Computed values

According to HSE06 hybrid DFT, Ba2Bi2O5 [P21/c] has a calculated band gap of 2.93 eV.
According to PBE0, trigonal MgAl2SnO6 [P-3m1] has a calculated band gap of 2.46 eV.